DFT results

Formula, Symmetry, Case, Method, Result
Ca3AlN3, P21/c, CB electrons, r2SCAN+SOC, thermoelectric power at 300 K and a carrier density of 1e+18 cm⁻³ -392 μV K⁻¹; thermoelectric power at 300 K and a carrier density of 1e+19 cm⁻³ -211 μV K⁻¹; thermoelectric power at 300 K and a carrier density of 1e+20 cm⁻³ -132 μV K⁻¹; thermoelectric power at 300 K and a carrier density of 1e+21 cm⁻³ -93 μV K⁻¹
Ba2CuO3, Immm, ε_biax = -1.5% in the (001) plane, DFT (PBEsol), density of states within about 0.2 eV of the Fermi energy 0.116 states/eV per atom; elastic strain energy 3.841 meV atom⁻¹; mean in-plane normal stress in the tension-positive convention -2.554 GPa
K2TlMnBr6, P-1, -, r2SCAN+U+rVV10, energy above the ground-state hull 38 meV atom⁻¹; density 4.31 g cm⁻³; E_form (SOC) -1.350 eV per atom
FrFe(SO4)2, P-3, -, r2SCAN+U, basal-plane hole effective mass 14 m_0; mh* along c 7.0 m_0
Rh10BP4, R-3m, -, r2SCAN meta-GGA, D(EF) 0.40 per eV per atom
cubic Na2S(111) on top of cubic SrTiO3(100), -, -, r2SCAN+rVV10, work of separation (WoS) 1.05 J/m²; shortest nearest-neighbor distance across the interface 2.34 Å; interface dipole Δ -1.37 eV
C7H7ClCuNO2, P21/c, -, r2SCAN+rVV10 shifted to the HSE06 gap, long-wavelength index of refraction 1.83; ion-clamped dielectric constant 3.36; index of refraction n for 589 nm light 1.91; long-wavelength birefringence 0.371; birefringence at 589 nm 0.435; direct-transition absorption onset at α = 1 × 10⁴ cm⁻¹ 2.63 eV
Ta2RuGe2, P4/mbm, -, r2SCAN meta-GGA, C33 304.9 GPa; C44 102.6 GPa; Voigt-Reuss-Hill Poisson ratio ν_VRH 0.277; polycrystalline longitudinal sound velocity 5.302 km/s; transverse wave speed cT in a polycrystalline solid 2.946 km/s; θD from elastic constants 388.4 K
Ca4PtAg, P4/mmm, -, r2SCAN meta-GGA, average Bader volume per Ca atom 17.9 Å3; average Bader volume per Pt atom 54.5 Å3; average Bader volume per Ag atom 55.2 Å3
ordered InSbS1.5Se1.5, R3m, ε_biax = -1% in the (0001) plane, TASK, "calculated direct gap Eg,dir 1.637 eV"
L12 TaRh3, Pm-3m, -, DFT (PBEsol), heat of formation -0.62 eV per atom
Cu2Sc2O5, Pna21, -, r2SCAN meta-GGA, electron effective mass mn* (density of states) 11 m_0; Nc at 300 K 8.8e+20 cm^-3; energy separation to the next conduction band of the same spin 0.00 eV; hole mass 7.7 m_0; hole density-of-states effective mass 6.6 m_0; effective density of states for holes at T = 300 K 4.3e+20 cm^-3